Simulation summary

Ba8IrPtAu2 (P2/m) | r²SCAN | cell volume 547.1 Å³ | number of formula units Z 1
HgInO₂ (P6₃/mmc) | r²SCAN | unit cell volume 128.0 Å³ | number of formula units Z 2
RhPSe (P2₁3) | PET-OMAD-S+D3(BJ) (machine-learned potential) | volume of the unit cell 186.9 Å³ | number of formula units Z 4
V₅Ni₂Rh (P-4m2) | r²SCAN | cell volume V (8 atoms) 100.4 Å³
ReSSe (P-1) | PBE+D3(BJ) | cell volume V (Z = 4) 226.9 Å³ | volume per atom 18.91 Å³
Cs₂MgCdH₆ (P-3m1) | PBE0 | unit cell volume 191.0 Å³ | number of formula units Z 1
LiCa2AuN2 (P42/mnm) | r²SCAN | unit cell volume (Z = 2) 193.8 Å³
2H-ZnS | HSE06+D3 | volume of the unit cell 77.00 Å³ | number of atoms in the cell 4
KCuAl₂Se₄ (Ama2) | r²SCAN+rVV10 | conventional cell volume (32 atoms) 821.1 Å³
A15 V₃As | HSE06 | cell volume 102.4 Å³ | number of atoms in the cell 8 | volume per atom 12.80 Å³
Hf₂ZrGa (P4/mmm) | r²SCAN | volume of the conventional unit cell 80.08 Å³ | number of formula units Z 1 | volume per atom 20.02 Å³
Pr₆IrO₁₂ (R-3) | r²SCAN | cell volume (hexagonal axes) 887.5 Å³ | number of atoms in the cell 57 | volume per atom 15.57 Å³
Pd₃Au₂Sn₃ (R-3m) | r²SCAN | unit-cell volume (hexagonal axes, 24 atoms) 451.7 Å³ | volume per atom 18.82 Å³
V₂WGe₆ (C222) | PBE | conventional cell volume (Z = 2) 270.9 Å³
SrCaZn2Cl8 (I-4) | r²SCAN | conventional cell volume 585.4 Å³ | number of atoms in the cell 24
K₂COS₂·2H₂O (P1) | r²SCAN | unit cell volume (Z = 1) 183.5 Å³
Nb2O5 (Pmmn) | PET-MAD-S 1.6+D3(BJ) (machine-learned potential) | cell volume V (14 atoms) 194.9 Å³
VCoPt (Cmcm) | r²SCAN | unit-cell volume 158.0 Å³ | number of atoms in the cell 12
Ag₂CoV₂Se₆ (C2/m) | r²SCAN | unit cell volume (44 atoms) 979.0 Å³
CaCr₃Mn₄O₁₂ (Im-3) | PBE+U | cell volume 421.6 Å³ | number of atoms in the cell 40
Mo5As2P3 (P-6m2) | r²SCAN+SOC | volume of the conventional unit cell 150.8 Å³ | number of formula units Z 1
LaFeSi₃ (I4mm) | MS-PBEl | cell volume V (10 atoms) 168.1 Å³
K₂SiAs₂ (Ibam) | r²SCAN+rVV10 | cell volume 579.4 Å³ | number of atoms in the cell 20 | volume per atom 28.97 Å³
CsLu₂CAs (P4mm) | PBE | unit cell volume 165.9 Å³ | number of atoms in the cell 5